First-principles data

[r2SCAN+SOC] Ag2HgGeTeSe3 (space group Cm) (remark: The undoped crystal's own electrons and holes change the coefficient by 10 μV/K or more up to 10¹⁹ per cm³ at 300 K, up to 10²⁰ at 600 K and up to 10²⁰ at 900 K, and the second set's often at heavier doping and lower temperature too. Those values, of which some even have their sign reversed, hang on the gap, and on giving electrons and holes the same relaxation time. r2SCAN usually makes a gap too narrow. HSE06 gives these bands a gap of 0.35 eV): undoped electrical conductivity normalised by relaxation time τ (third principal axis, 300 K) = 0.33 ×10¹⁸ per Ω m s, undoped electrical conductivity normalised by relaxation time τ (third principal axis, 600 K) = 1.2 ×10¹⁸ per Ω m s, undoped electrical conductivity normalised by relaxation time τ (third principal axis, 900 K) = 2.4 ×10¹⁸ per Ω m s
[HSE06+SOC] Ag2In2TeSe3 (space group C2): electrical conductivity per relaxation time σ/τ of the undoped material at 600 K = 0.00078 ×10¹⁸ per Ω m s, electrical conductivity per relaxation time σ/τ of the undoped material at 900 K = 0.024 ×10¹⁸ per Ω m s